First-principles data

According to DFT-r2SCAN, Na2HgF6 [Pnnm] has a net magnetic moment μ of 0.22 Bohr magnetons per atom. At the r2SCAN+rVV10 with HSE06 band edges level, P6/mmm CoSn(0001) on F-43m YNiSb(110) (remark: this method failed a lab check: a barrier's change between two metals on one substrate) shows a Schottky barrier height for electrons of 0.138 eV and a Schottky barrier height for holes of 0.263 eV. At the DFT-r2SCAN level, amorphous Mo59Ta29Ni12 (remark: a learned potential made the glass; some cells are partly ordered; this method failed its lab check) shows a κ$_{tot}$(300 K) of 6.81 W/(m·K), a thermal conductivity due to electrons at 300 K of 6.18 W/(m·K) and a κ$_{L}$(300 K) of 0.62 W/(m·K). At the DFT-r2SCAN level, BiGaSeO$_{6}$ [P$\bar{3}$1c] shows a principal component of the electric field gradient at the bismuth site of -12.0 ×10²¹ V/m², an electric field gradient asymmetry η at the bismuth nucleus of 0.00, a Bi quadrupolar coupling constant C$_{Q}$ (absolute value) of 123 MHz, a highest pure quadrupole resonance frequency of bismuth of 20.5 MHz, a principal component of the electric field gradient at the gallium site of 2.98 ×10²¹ V/m² and an electric field gradient asymmetry η at the gallium nucleus of 0.00.